Computed values

| crystal | space group | method | density ρ [g cm⁻³] | cohesive energy (E_coh) [eV atom⁻¹] | electronic density of states at the Fermi level N(EF) [per eV per atom] |
|---|---|---|---|---|---|
| LiEuAs | No. 62 | r2SCAN meta-GGA | 5.91 | 3.42 | 0.13 |